Computed values

formula, symmetry, functional, result
Ba₂K₂Pt, R3m, r2SCAN+rVV10, volume of the unit cell (hexagonal axes) 1646 Å³; number of atoms in the cell 30
Al₂Ca₈Si, Immm, DFT-r2SCAN, unit-cell volume (22 atoms) 675.4 Å³
Cu₃NiO₆, P2₁/c, r2SCAN+U, volume of the unit cell (20 atoms) 188.8 Å³
BaGeO₆Os, P312, DFT-PBEsol, unit cell volume 129.0 Å³; number of formula units Z 1
SrO₂ (strontium peroxide), Cmcm, DFT (LDA), unit cell volume (12 atoms) 198.4 Å³
TiSe (titanium monoselenide), P6₃/mmc, DFT-PBEsol, unit-cell volume (Z = 2) 66.13 Å³
t-hafnium dioxide, -, DFT-PBE, conventional cell volume 67.34 Å³; number of formula units Z 2
Al₃Te₄, R3̄m, r2SCAN+rVV10, cell volume V (hexagonal axes) 565.3 Å³; number of atoms in the cell 21; volume per atom 26.92 Å³
FeIr4Zn2Sn, P4/mmm, DFT-r2SCAN, volume of the conventional unit cell (Z = 1) 114.7 Å³
In₂MgO₆Ti, P4/mmm, MACE-MPA-0 (machine-learned potential), unit cell volume (Z = 1) 120.7 Å³
InSe (indium monoselenide), Pnnm, DFT-r2SCAN, unit cell volume (8 atoms) 221.4 Å³
BaCaLaSrTe₄, P2/m, DFT-HSE06, cell volume 290.0 Å³; number of atoms in the cell 8; volume per atom 36.25 Å³